First-principles data

Within r²SCAN+U, Mn2V3Sb(PO4)6 [P1] is found to have a sizes of spin moments (with spin-orbit coupling, Mn) of 4.31 μB, a sizes of spin moments (with spin-orbit coupling, V) of 1.51 μB and a net spin moment (with spin-orbit coupling) of 2.00 μB per formula unit. Pd$_{2}$InSi [P2$_{1}$/c] was studied in r²SCAN, where its resistivity times mean free path along worst axis equals 31.3 ×10⁻¹⁶ Ω m². Ba$_{2}$Ag [I4/mmm] was studied in MACE-MPA-0 (machine-learned potential), where its volume equals 45.1 Å³ per atom. Carbon replacing nitrogen (C$_\text{N}$) in Ba$_{4}$B$_{2}$ON$_{4}$ [Cmce] was studied in DD-RSH-CAM, where its transition level above valence band (+1/0) equals 1.47 eV, its transition level below conduction band (+1/0) equals 3.44 eV, its transition level above valence band (0/-1) equals 2.30 eV and its transition level below conduction band (0/-1) equals 2.60 eV. Au$_{7}$Ag$_{2}$In$_{2}$ [C2/m] was studied in r²SCAN, where its density of states within about 0.4 eV of the Fermi level equals 0.279 states/eV per atom. Within HSE06, LaBiSe$_{3}$ [P2$_{1}$/m] is found to have an electronic permittivity of 10.6, a refractive index of 3.26, a birefringence of 0.246, a reflectance below the gap of 0.281 and an electronic polarisability of 26.6 Å³ per formula unit. Pd2CuAu6 [C2/m] was studied in r²SCAN, where its interband ε2 (0.5 eV) equals 58, its interband ε2 (0.75 eV) equals 31, its interband ε2 (1 eV) equals 21, its interband ε2 (1.25 eV) equals 20, its interband ε2 (1.5 eV) equals 17 and its interband ε2 (2 eV) equals 13. Within r²SCAN, La$_{2}$Ir$_{4}$InAs$_{3}$ [P$\bar{4}$m2] is found to have a states at the Fermi level per eV per atom of its element (La 5d) of 0.60, a states at the Fermi level per eV per atom of its element (La 4f) of 0.095, a states at the Fermi level per eV per atom of its element (Ir 5d) of 0.44, a states at the Fermi level per eV per atom of its element (In 5s) of 0.12, a states at the Fermi level per eV per atom of its element (In 5p) of 0.39 and a states at the Fermi level per eV per atom of its element (As 4s) of 0.037. Sc$_{2}$BiS$_{4}$ [C2/m] was studied in PBEsol, where its lowest optical phonon at the zone centre (negative if imaginary) equals -49.19 cm⁻¹. MgV5O12 [P1] was studied in r²SCAN+U, where its hole mass (at 15° from [1−11]) equals 5.0 m_e, its hole mass (at 18° from the normal to the ac plane) equals 5.7 m_e and its hole mass (at 18° from [10−1]) equals 14 m_e. Within r²SCAN+U, CrVF$_{6}$ [R$\bar{3}$] (600 K) is found to have a frequency below which heat is carried in 100 nm grains (50%) of 98 cm-1 and a frequency below which heat is carried in 100 nm grains (90%) of 355 cm-1. Within r²SCAN, Ag$_{4}$In$_{4}$WO$_{4}$(SeO$_{4}$)$_{7}$ [Cm] is found to have a bulk modulus of 38 GPa. Sc$_{4}$Zr$_{2}$Al$_{2}$ON [I4/mmm] was studied in HSE06, where its lowest optical phonon at the zone centre (negative if imaginary) equals 99.31 cm⁻¹. MgCdTe$_{2}$ [Cm] was studied in r²SCAN and r²SCAN+rVV10 (remark: signs depend on the cell's orientation), where its Pockels coefficient (r62) equals -1.62 pm/V, its Pockels coefficient (r33) equals 1.50 pm/V, its Pockels coefficient (r51) equals 1.47 pm/V and its Pockels coefficient (r13) equals 1.36 pm/V. Sc$_{4}$MgGa$_{3}$ [R$\bar{3}$m] was studied in r²SCAN, where its volume equals 19.4 Å³ per atom. NiSi/Si(001), with Zr segregation was studied in r²SCAN with HSE06 band edges (remark: this method failed a lab check: a barrier's change on adding atoms), where its electron barrier equals 0.337 eV and its hole barrier equals 0.782 eV. Mg$_{2}$ZrPbO$_{6}$ [R3] ((0001) in-plane biaxial strain of +3%) was studied in HSE06, where its strain normal to the (0001) plane equals -2.148 %. Within r²SCAN, Y$_{2}$IrGe$_{2}$ [P4/mbm] is found to have an electrons per atom (filled shells, Y 4d) of 2.1, a band centre from the Fermi level (filled shells, Y 4d) of -2.41 eV, an electrons per atom (filled shells, Ir 5d) of 8.1, a band centre from the Fermi level (filled shells, Ir 5d) of -2.57 eV, an electrons per atom (filled shells, Ge 4s) of 1.3 and a band centre from the Fermi level (filled shells, Ge 4s) of -9.15 eV. GaAl6P6Sb [R3m] was studied in HSE06, where its calculated band gap equals 0.44 eV. Within r²SCAN, stannite-type Cu$_{2}$HgSnS$_{4}$ is found to have a mean Bader basin volume (Cu) of 14.1 Å³, a mean Bader basin volume (Hg) of 24.2 Å³, a mean Bader basin volume (Sn) of 19.1 Å³ and a mean Bader basin volume (S) of 24.8 Å³. The (01$\bar{1}$2) surface plane of Ba$_{3}$LaIrO$_{6}$ [R$\bar{3}$c] (terminated by half a plane of BaLa over O, from the bulk band edges) was studied in HSE06 (remark: The ionisation energy lies outside the usual range, so it may be wrong), where its surface ionization energy equals 1.51 eV. Within r²SCAN, Ba3Zn4Ga4 [Immm] is found to have a volume of 25.5 Å³ per atom. Cs$_{2}$HfF$_{6}$ [P$\bar{3}$m1] was studied in r²SCAN, where its strongest infrared line equals 469 cm-1, its strongest infrared line's intensity equals 872 km/mol, its total infrared intensity equals 1905 km/mol and its highest polar longitudinal frequency equals 532 cm-1. Within r²SCAN, Ba$_{2}$CdIrO$_{6}$ [Fm$\bar{3}$m] is found to have a mean Bader basin volume (Ba) of 22.5 Å³, a mean Bader basin volume (Cd) of 12.8 Å³, a mean Bader basin volume (Ir) of 10.2 Å³ and a mean Bader basin volume (O) of 12.8 Å³. Within r²SCAN+rVV10, VS2Cl2 [C2/m] is found to have a mean Bader basin volume (V) of 8.7 Å³, a mean Bader basin volume (S) of 22.3 Å³ and a mean Bader basin volume (Cl) of 24.7 Å³. Within r²SCAN, Au$_{2}$CuAl [C2/m] is found to have a mean interband ε2 from 800 to 2500 nm of 18. Within r²SCAN, K$_{6}$TeO$_{6}$ [R$\bar{3}$] is found to have a mean Bader charge (K) of 0.81 e, a mean Bader charge (Te) of 3.27 e and a mean Bader charge (O) of -1.36 e. K2NaLiS2 [P-4m2] was studied in PET-OMat-S (machine-learned potential), where its lowest optical phonon at the zone centre (negative if imaginary) equals 87.80 cm⁻¹. Within r²SCAN, Sr$_{6}$Co(CN$_{2}$)$_{2}$N$_{3}$ [P2$_{1}$2$_{1}$2] (300 K) is found to have a lattice thermal conductivity of 1.5 W/(m K), an isotopically pure lattice thermal conductivity of 1.5 W/(m K), a lattice thermal conductivity in 100 nm grains of 1.3 W/(m K), a lattice thermal diffusivity of 0.77 mm²/s and an isochoric heat capacity of 1.89 MJ/(m³ K). KCu$_{3}$P$_{3}$O$_{8}$F$_{6}$ [C2/c] was studied in r²SCAN+U, where its electrons per atom (filled shells, K 3p) equals 6.0, its band centre from the valence band top (filled shells, K 3p) equals -11.77 eV, its electrons per atom (filled shells, Cu 3d) equals 9.1, its band centre from the valence band top (filled shells, Cu 3d) equals -2.97 eV, its electrons per atom (filled shells, P 3p) equals 1.0 and its band centre from the valence band top (filled shells, P 3p) equals -5.69 eV. Within r²SCAN+rVV10, the YPd$_{3}$(100) [Pm$\bar{3}$m]/LaSe(100) [Fm$\bar{3}$m] interface is found to have a work of separation of 2.44 J/m², a shortest distance across of 2.49 Å and a contact potential of 2.50 eV. Within HSE06, Li on Ca's site in CaInF5 [C2/c] (remark: further charges may be stable) is found to have a transition level above valence band (0/-1) of 1.17 eV and a transition level below conduction band (0/-1) of 6.20 eV.